Calculated properties

crystal	space group	functional	result
BInN₂	P6̄m2, #187	rVV10	cell volume 62.05 Å³; number of formula units Z 1
GeS	Fm3̄m, #225	r2SCAN+rVV10	unit cell volume (8 atoms) 154.9 Å³; volume per atom 19.36 Å³
Ba2Zr5N8	Cm	r2SCAN	volume of the conventional unit cell 467.4 Å³; number of formula units Z 2
Sc2O3	Pbca	PET-OMAD-S (machine-learned potential)	conventional cell volume 452.4 Å³; number of atoms in the cell 40